{"formula": "C16H20MnN2O18", "sg": "P-1", "xc": "r²SCAN+U+rVV10", "2p orbital population per N atom (occupied states)": 1.8, "centre of gravity of the occupied N 2p states with respect to the top of the valence band [eV]": -9.19, "1s orbital population per H atom (occupied states)": 0.4, "centre of gravity of the occupied H 1s states with respect to the top of the valence band [eV]": -7.76, "3d orbital population per Mn atom (occupied states)": 5.2, "centre of gravity of the occupied Mn 3d states with respect to the top of the valence band [eV]": -2.14}
{"formula": "Rh-Cu compound Rh2Cu5", "sg": "#15", "case": "(100) surface plane, 11.4 Å film", "xc": "mBEEF", "remark": "doubtful: it includes the strain energy of another functional's geometry", "surface formation energy [J m⁻²]": 1.58}
{"formula": "platinum (Pt)", "sg": "#225", "case": "+0.75% biaxial strain in the (111) plane", "xc": "LDA (VWN)", "ρλ perpendicular to the c-axis [10⁻¹⁶ Ω m²]": 3.666, "(ρλ)_c [10⁻¹⁶ Ω m²]": 3.277}
{"formula": "Li-Sc-Sn compound LiScSn", "sg": "#216", "case": "temperature: 300", "xc": "Boltzmann equation in PET-MAD, on a structure that the potential relaxed and DFT didn't", "relative weight of the Wigner coherence term in κ_lat at room temperature (BTE with an ML interatomic potential) [%]": 0.14, "relative contribution of four-phonon processes to the scattering of heat-carrying modes at room temperature, from the Boltzmann transport equation with a machine-learned potential [%]": 36.4, "Λ_50 at room temperature (phonon BTE, MLIP) [nm]": 2426.5, "aa component of the lattice thermal conductivity tensor at room temperature (phonon Boltzmann equation, ML interatomic potential) [W/m-K]": 37.77, "MLIP-based phonon thermal conductivity in the b direction at room temperature from Boltzmann transport theory [W/m-K]": 37.77, "c-axis lattice thermal conductivity at room temperature from the Boltzmann transport equation with a machine-learned potential [W/m-K]": 37.77}
{"formula": "FeNbO3F", "sg": "#11", "xc": "r²SCAN+U", "VB1–VB2 splitting in the spin channel of the VBM [eV]": 0.00}
{"formula": "Ta-V-Mn compound Ta3VMn4", "sg": "#123", "xc": "r2SCAN", "saturation magnetization [T]": 0.16, "spin polarization at E_F [%]": 26}
{"formula": "amorphous Co61B34Fe5", "xc": "r2SCAN", "remark": "a learned potential made the glass", "specific mass [g/cm³]": 7.89}
{"formula": "luzonite Cu3AsS4", "xc": "HSE06 + spin-orbit coupling", "m_e* (lightest direction) [m0]": 0.42, "conduction-band effective mass along the heaviest axis [m0]": 0.65, "electron effective mass for density of states calculations [m0]": 0.73, "N_C (300 K) [cm⁻³]": 1.6e+19, "effective hole mass [m0]": 0.69, "m_h* in the lightest direction [m0]": 0.66}
{"formula": "Dy-Fe-Sn compound DyFe6Sn6", "sg": "#63", "xc": "r2SCAN", "5d orbital population per Dy atom (occupied states)": 2.6, "barycentre of the filled part of the Dy 5d band referenced to the Fermi energy [eV]": -2.94, "3d orbital population per Fe atom (occupied states)": 6.8, "barycentre of the filled part of the Fe 3d band referenced to the Fermi energy [eV]": -2.88, "5s orbital population per Sn atom (occupied states)": 1.4, "barycentre of the filled part of the Sn 5s band referenced to the Fermi energy [eV]": -8.10}
{"formula": "AgTiO(AsO4)", "sg": "#33", "case": "(101) surface plane", "xc": "r²SCAN+rVV10", "remark": "may be polar", "surface formation energy [J m⁻²]": 1.01}
{"formula": "Sc2Ni2Si", "sg": "Immm", "xc": "r2SCAN", "width of the hyperbolic region [eV]": 0.00, "interband ε_2 averaged over 800–2500 nm": 27}
{"formula": "orthorhombic CoAsS(010) on top of tetragonal Ga2AsP(001) [zincblende (100)]", "xc": "r²SCAN+rVV10", "shortest interatomic distance across the interface [angstrom]": 2.38}
{"formula": "YBr2Cl", "sg": "P1", "case": "on the lattice of ScBr2Cl", "xc": "r²SCAN+D3(BJ)", "softest optical mode frequency at q = 0 (negative if unstable) [1/cm]": 53.00}
{"formula": "α-tin monosulfide", "case": "Sn_i", "xc": "r²SCAN+rVV10 with HSE06 band edges", "(2-/0) thermodynamic transition level above the valence band edge [eV]": 1.13, "(2-/0) thermodynamic transition level below the conduction band edge [eV]": 0.05}
{"formula": "Hf2IClBr4", "sg": "Pm", "xc": "rev-vdW-DF2", "electronic density of states near the Fermi level (within about 0.2 eV) [states/eV per atom]": 0.429}
{"formula": "Sc-Au-Al compound Sc2AuAl", "sg": "#123", "xc": "mBEEF", "formation energy from the elements [eV/atom]": -0.71}
{"formula": "Ba3Ir", "sg": "Pnma", "xc": "r2SCAN", "maximum local magnetic moment [μB]": 0.02, "saturation magnetization [T]": 0.02, "unsigned degree of spin polarisation at E_F [%]": 1}
{"formula": "lanthanum tantalum oxide (LaTa3O9)", "sg": "#47", "case": "start: r²SCAN, carriers: electrons", "xc": "G₀W₀@r²SCAN, with spin-orbit coupling where it matters, averaged at 300 K, over all directions", "G0W0 avg. electron mass m* [m0]": 0.77}
{"formula": "In5PAsSb3", "sg": "Imm2", "xc": "HSE06", "theoretical E_g^dir [eV]": 0.233}
{"formula": "Nd3RuO7", "sg": "Amm2", "xc": "r2SCAN", "M_tot (excl. 4f) [μB per formula unit]": 0.00}
{"formula": "calcium magnesium antimonide (Ca2MgSb2)", "sg": "#36", "case": "at 600 K", "xc": "r²SCAN+rVV10", "phonon frequency at 50% of cumulative κ_lat (grain size 100 nm) [1/cm]": 45, "phonon frequency at 90% of cumulative κ_lat (grain size 100 nm) [1/cm]": 107}
{"formula": "PaHS2", "sg": "#160", "xc": "r²SCAN+rVV10 shifted to the HSE06 gap", "theoretical blueshift of the absorption onset from the bandgap [eV]": 0.37, "absorption threshold for vertical transitions at α = 10 μm⁻¹ [eV]": 2.94, "direct-transition absorption coefficient α(589 nm) [per μm]": 0.00, "theoretical maximum power conversion efficiency of a 0.5 μm thick solar cell from direct absorption [%]": 7.9}
{"formula": "silver copper gallium selenide (AgCuGa2Se4)", "sg": "#82", "case": "F_Se", "xc": "HSE06", "(-/+) thermodynamic transition level above the valence band edge [eV]": 1.17, "(-/+) thermodynamic transition level below the conduction band edge [eV]": 0.13}
{"formula": "B2 WMo", "sg": "Pm-3m", "case": "(110) surface, ending in WMo over WMo", "xc": "r2SCAN", "WF [eV]": 4.70}
{"formula": "calcium titanium fluoride (Ca2TiF6)", "sg": "#164", "xc": "r2SCAN", "remark": "the magnetic order is undecided", "net magnetic moment μ [μB per atom]": 0.22}
{"formula": "strontium chromium nitride (SrCrN2)", "sg": "#64", "xc": "r2SCAN", "plasma energy [eV]": 1.10, "root mean square (RMS) electron velocity on the Fermi surface [×10⁵ m/s]": 2.29, "ρλ [×10⁻¹⁶ Ω m²]": 104, "minimum plasma energy ħω_p [eV]": 0.42, "largest intraband plasma frequency [eV]": 1.81, "ρλ product along the best axis [×10⁻¹⁶ Ω m²]": 42.3}
{"formula": "Hf3IrZn2", "sg": "P-3m1", "xc": "r2SCAN", "mean Bader charge on hafnium atoms [e]": 1.40, "mean Bader charge on iridium atoms [e]": -2.49, "mean Bader charge on zinc atoms [e]": -0.85}
{"formula": "calcium vanadium oxide (CaVO2)", "sg": "#166", "xc": "r²SCAN+U and HSE06", "highest polar longitudinal optical phonon frequency [1/cm]": 605}
{"formula": "calcium platinum silicide (Ca2Pt3Si)", "sg": "#166", "xc": "PBEsol + spin-orbit coupling", "a-axis resistivity at room temperature [μΩ cm]": 39, "electrical resistivity along the c axis at room temperature [μΩ cm]": 17}
{"formula": "K3ReClF6", "sg": "#127", "xc": "r2SCAN", "c-axis hole effective mass [m0]": 17}
{"formula": "indium gallium antimonide (InGa6Sb7)", "sg": "#1", "case": "neutral V_Ga (site 1 of 6), 28-atom cell, from the pure elements", "xc": "PBEsol+D3(BJ)", "remark": "doubtful: it includes the strain energy of another functional's geometry", "ΔE_f [eV]": 2.08}
{"formula": "MgPtGa4", "sg": "Cmcm", "xc": "the bands' velocities (r²SCAN, with PBEsol's spin-orbit correction)", "unscreened plasma frequency (r2SCAN, spin-orbit corrected where applicable) [eV]": 5.15}